Computed values

When RuBi2AgO6 (R3, no. 146) is calculated with DFT (r2SCAN), the E(VB) − E(VB−1) in the spin channel of the valence-band maximum is 0.05 eV. We ran DFT (r2SCAN) on GdOS (Cmce, no. 64) and found that its E(VB) − E(VB−1) in the spin channel of the valence-band maximum is 1.56 eV. We ran r²SCAN+U+rVV10 on WRb2Br4F2 (C2/m, no. 12) and found that its E(VB) − E(VB−1) in the spin channel of the valence-band maximum is 0.60 eV. We ran r²SCAN+U on CoTlFr2F6 (Immm, no. 71) and found that its E(VB) − E(VB−1) in the spin channel of the valence-band maximum is 0.52 eV. When CeCs2AsS3Cl2 (Pnma, no. 62) is calculated with r²SCAN+rVV10, the E(VB) − E(VB−1) in the spin channel of the valence-band maximum is 0.00 eV and the energy spacing ΔE between the α- and β-spin valence-band tops is 1.05 eV. When Mn3FeCr2P6O24 (P1, no. 1) is calculated with r²SCAN+U, the E(VB) − E(VB−1) in the spin channel of the valence-band maximum is 0.01 eV. We ran DFT (r2SCAN) on TaCuBa2O6 (Fm-3m, no. 225) and found that its E(VB) − E(VB−1) in the spin channel of the valence-band maximum is 0.00 eV. We ran r²SCAN+U+rVV10 on FeTlNaCl5 (C2/c, no. 15) and found that its E(VB) − E(VB−1) in the spin channel of the valence-band maximum is 0.00 eV. We ran DFT (r2SCAN) on PuHoK2O6 (Fm-3m, no. 225) and found that its E(VB) − E(VB−1) in the spin channel of the valence-band maximum is 0.00 eV. We ran r²SCAN+rVV10 on NpFr2Br6 (Fm-3m, no. 225) and found that its E(VB) − E(VB−1) in the spin channel of the valence-band maximum is 0.00 eV. We ran r²SCAN+U on MnFe3(PO4)4 (Pm) and found that its E(VB) − E(VB−1) in the spin channel of the valence-band maximum is 0.40 eV. We ran r²SCAN+rVV10 on EuSrI2F2 (P4mm, no. 99) and found that its E(VB) − E(VB−1) in the spin channel of the valence-band maximum is 0.00 eV. We ran DFT (r2SCAN) on OsGaSr2O6 (Fm-3m, no. 225) and found that its E(VB) − E(VB−1) in the spin channel of the valence-band maximum is 0.44 eV. When CrInLi2O4 (I-4m2, no. 119) is calculated with r²SCAN+U, the E(VB) − E(VB−1) in the spin channel of the valence-band maximum is 0.04 eV. When Cu3La8O16 (P-1, no. 2) is calculated with DFT (r2SCAN), the E(VB) − E(VB−1) in the spin channel of the valence-band maximum is 0.03 eV. We ran DFT (r2SCAN) on CuLi2SiS4 (Pmn21, no. 31) and found that its E(VB) − E(VB−1) in the spin channel of the valence-band maximum is 0.02 eV.